Calculated properties

CuAuSn<sub>6</sub> (C2/m) was studied in r2SCAN, where its mean atomic volume equals 26.5 A^3/atom.